{"compound": "half-Heusler LiAuSb", "method": "PET-OMAD-S (machine-learned potential)", "conventional cell volume [Å³]": 253.0, "number of atoms in the cell": 12, "volume per atom [Å³]": 21.08}
{"compound": "Mn2PdZn", "space_group": "P4/mmm", "method": "SevenNet-0 (machine-learned potential)", "unit cell volume (4 atoms) [Å³]": 59.67, "volume per atom [Å³]": 14.92}
{"compound": "SrZn2MoN4", "space_group": "#62", "method": "r2SCAN", "unit-cell volume (Z = 4) [Å³]": 442.6}
{"compound": "TiSi3O8", "space_group": "#81", "method": "rigid-ion Morse (force field)", "remark": "doubtful", "unit cell volume [Å³]": 221.6, "number of formula units Z": 1, "volume per atom [Å³]": 18.46}